DFT results

At the r2SCAN level, Sc11Sb3O24 in P1 shows an average volume of scandium atoms by Bader partitioning of 8.5 Å3, an average volume of antimony atoms by Bader partitioning of 9.1 Å3 and an average volume of oxygen atoms by Bader partitioning of 13.0 Å3.

According to PBEsol, the nickel gallium selenide NiGaSe2 in P-4m2 (at 3 GPa) has a cell volume per atom of 20 Å³ per atom.

At the r2SCAN level, the Hf-Fe-Al compound HfFe4Al8 in I4/mmm shows an rms displacement of Hf along c at 298 K of 0.067 angstrom, a root mean square atomic displacement (Hf, ⊥ c, 298 K) of 0.076 angstrom, an rms displacement of Fe along c at 298 K of 0.060 angstrom, a root mean square atomic displacement (Fe, ⊥ c, 298 K) of 0.062 angstrom, an rms displacement of Al along c at 298 K of 0.075 angstrom and a root mean square atomic displacement (Al, ⊥ c, 298 K) of 0.071 angstrom.

At the PBEsol level, iron orthoniobate in Pnc2 (remark: not the ground state) shows a softest optical mode frequency at q = 0 (negative if unstable) of 119.8 1/cm.

At the r2SCAN+rVV10 level, the calcium tin phosphide CaSn2P2 in P6_3/mmc shows an avg. Bader charge (Ca) of 1.42 e, an avg. Bader charge (Sn) of 0.67 e and an avg. Bader charge (P) of -1.38 e.

At the r2SCAN level, the Y-Ni-Sn compound Y3Ni6Sn5 in Immm shows a cell volume per atom of 18 Å³ per atom.

According to r2SCAN+rVV10, the zirconium tantalum selenide ZrTaSe4 in C2/m has an interband contribution to ε2 at 0.5 eV of 2.4, an interband contribution to ε2 at 0.75 eV of 2.7, an interband contribution to ε2 at 1 eV of 4.2, an interband contribution to ε2 at 1.25 eV of 8.1, an interband contribution to ε2 at 1.5 eV of 11 and an interband contribution to ε2 at 2 eV of 10.

According to r2SCAN+SOC, C14H17FO4 in P-1 has a magnitude of the valence-band spin splitting of 0.00 meV, a linear spin-splitting coefficient for holes of 0.00 eV Å, a conduction-band spin splitting Δc of 0.00 meV and a CB spin-splitting coefficient α of 0.00 eV Å.